Simulation summary

calcium indium sulfide (CaIn₂S₄) in P-3m1 | r²SCAN+rVV10 | magnetic moment 0.00 μB/formula unit
tetragonal thallium indium selenide in I4/mcm | r²SCAN+rVV10 | total spin moment 0.00 μB/formula unit
Co₄MnY in F-43m | revTPSS | net magnetic moment 9.56 μB/formula unit
Co₂GaGe in Fm-3m | PBEsol | net moment m per formula unit 1.18 μB
NiTaO4 in I41md | r²SCAN+U | total spin moment per formula unit 1.00 μB
La3Sc in Pm-3m | r²SCAN+rVV10 | net moment 0.00 μB/formula unit
CsI₂In in P4/nmm | HSE06 | magnetic moment 0.00 μB per formula unit
GeMn₂Si in P2₁ | AM05 | magnetic moment 1.93 μB/formula unit
K₂PPt₈ in Amm2 | r2SCAN | net magnetic moment 0.00 μB/formula unit
BaCaO₆Sr₄ in C2/m | HSE06 | net magnetic moment 0.00 μB/formula unit
CCa₂Mn₂N₄ in R-3m | r²SCAN+rVV10 | total magnetic moment 0.00 μB per formula unit
CsZn2(BO3)F2 in R32 | r2SCAN | total magnetic moment 0.00 μB/formula unit
Ag₂CrO₂ in P-3m1 | PBEsol+U | total spin moment 2.76 μB per formula unit
NbTi₉Zn₂ in P4/mmm | r2SCAN | total spin moment per formula unit 0.00 μB
CoMoO₆Sr₂ in I4/m | r²SCAN+rVV10 (remark: other calculations of this phase find no net moment) | total magnetic moment 3.0 μB per formula unit
Al₂CoIr in P4/mmm | r2SCAN | magnetic moment 0.41 μB/formula unit
AuCuO₆Se₂ in P2₁/c | r2SCAN | net magnetic moment 0.00 μB/formula unit
O₆WZn₃ in Pa-3 | r²SCAN+rVV10 | net moment per formula unit 0.00 μB
rocksalt ytterbium monoarsenide | HSEsol | magnetic moment 0.7 μB per formula unit
AgCdP in F-43m | r2SCAN | magnetic moment per formula unit 0.00 μB
V2O3(SeO4)2 in C2/c | HSE06 | total magnetic moment 0.00 μB per formula unit
C₃Mo₂Tc₂ in P6₃/mmc | r2SCAN | magnetic moment 0.00 μB/formula unit
Al₂GeSc in I4/mmm | r2SCAN | total spin moment 0.00 μB per formula unit
Ac2Cu in R-3m | PBE | total spin moment 0.00 μB/formula unit